First-principles data

With r2SCAN, we obtain for rhombohedral TiZn3Ga3 (space group R-3m) a shear modulus G of 53.9 GPa, an E-modulus of 135 GPa, a negative ratio of transverse to axial strain of 0.25, a density of 6.53 g/cm³, a bulk modulus (K) of 90.8 GPa and a universal elastic anisotropy index of 0.49. Calculations on tetragonal La4Mo2O11 (space group P42/n) with r²SCAN+U yield a shear modulus G of 59.0 GPa, an E-modulus of 154 GPa, a negative ratio of transverse to axial strain of 0.31, a density of 6.39 g/cm³, a bulk modulus (K) of 133 GPa and a universal elastic anisotropy index of 0.09. With r2SCAN, we obtain for CoIr (space group P-6m2) a shear modulus G of 147 GPa, an E-modulus of 376 GPa, a negative ratio of transverse to axial strain of 0.28, a density of 16.2 g/cm³, a bulk modulus (K) of 287 GPa and a universal elastic anisotropy index of 0.18. With PBEsol, we obtain for hexagonal ScTiMn3Ge (space group P63mc) a shear modulus G of 88 GPa and an E-modulus of 229 GPa. With r2SCAN, we obtain for normal spinel lithium zinc chloride a shear modulus G of 17.6 GPa, an E-modulus of 45.3 GPa, a negative ratio of transverse to axial strain of 0.29, a density of 2.67 g/cm³, a bulk modulus (K) of 36.1 GPa and a universal elastic anisotropy index of 0.67. Calculations on orthorhombic BaPdZn3 (space group Cmcm) with r2SCAN yield a shear modulus G of 24.3 GPa, an E-modulus of 63.0 GPa, a negative ratio of transverse to axial strain of 0.30, a density of 6.94 g/cm³, a bulk modulus (K) of 51.8 GPa and a universal elastic anisotropy index of 0.39. With r2SCAN, we obtain for monoclinic NiPdZn4 (space group C2/m) a shear modulus G of 44.0 GPa, an E-modulus of 119 GPa, a negative ratio of transverse to axial strain of 0.36, a density of 9.00 g/cm³, a bulk modulus (K) of 140 GPa and a universal elastic anisotropy index of 2.8. Calculations on Ta5Rh (space group P4/mmm) with r2SCAN yield a shear modulus G of 65.1 GPa, an E-modulus of 178 GPa, a negative ratio of transverse to axial strain of 0.37, a density of 16.2 g/cm³, a bulk modulus (K) of 221 GPa and a universal elastic anisotropy index of 0.52. Calculations on YInBi2 (space group P4/mmm) with r²SCAN+rVV10 yield a shear modulus G of 21.1 GPa, an E-modulus of 55.6 GPa, a negative ratio of transverse to axial strain of 0.32, a density of 8.99 g/cm³, a bulk modulus (K) of 51.0 GPa and a universal elastic anisotropy index of 1.8. With r2SCAN, we obtain for tetragonal Na5Dy4Si4O16F (space group I-4) a shear modulus G of 55.7 GPa, an E-modulus of 145 GPa, a negative ratio of transverse to axial strain of 0.30, a density of 5.33 g/cm³, a bulk modulus (K) of 119 GPa and a universal elastic anisotropy index of 0.12. Calculations on orthorhombic YBe2C4 (space group Cmcm) with PBEsol yield a shear modulus G of 32 GPa and an E-modulus of 88 GPa. With r²SCAN+rVV10, we obtain for triclinic C9H13CuIN9S3 (space group P-1) a shear modulus G of 5.0 GPa, an E-modulus of 13.3 GPa, a negative ratio of transverse to axial strain of 0.32, a density of 2.13 g/cm³, a bulk modulus (K) of 12.1 GPa and a universal elastic anisotropy index of 1.8.